Calculations on Ba2Pd6SnB (R-3m) with r2SCAN meta-GGA yield an electrons per atom (filled shells, Sn 5p) of 3.1, a band centre from the Fermi level (filled shells, Sn 5p) of -2.75 eV, an electrons per atom (filled shells, B 2p) of 2.5 and a band centre from the Fermi level (filled shells, B 2p) of -4.06 eV.
With r2SCAN meta-GGA, we obtain for Ba6PtAu2S (R3) an electrons per atom (filled shells, S 3p) of 5.5 and a band centre from the Fermi level (filled shells, S 3p) of -3.39 eV.
With r2SCAN meta-GGA, we obtain for Hf2ZrNiIr2Al3 (Amm2) an electrons per atom (filled shells, Ir 5d) of 8.0, a band centre from the Fermi level (filled shells, Ir 5d) of -3.36 eV, an electrons per atom (filled shells, Al 3p) of 2.4 and a band centre from the Fermi level (filled shells, Al 3p) of -3.29 eV.
With r2SCAN meta-GGA, we obtain for CaGaIrO6 (P-31c) an electrons per atom (filled shells, Ga 4s) of 0.5, a band centre from the Fermi level (filled shells, Ga 4s) of -5.70 eV, an electrons per atom (filled shells, Ga 4p) of 0.6, a band centre from the Fermi level (filled shells, Ga 4p) of -4.31 eV, an electrons per atom (filled shells, Ir 5d) of 5.8 and a band centre from the Fermi level (filled shells, Ir 5d) of -5.45 eV.